Computed values

AlHfF₇ (P2₁/c) / r²SCAN+rVV10 / volume of the unit cell 407.9 Å³ / number of formula units Z 4 / volume per atom 11.33 Å³